According to r2SCAN+rVV10, a film of A15 W(100) on cubic MgS(100), fit 2 has a shortest nearest-neighbor distance across the interface of 2.53 Å and an interfacial dipole energy of 2.13 eV.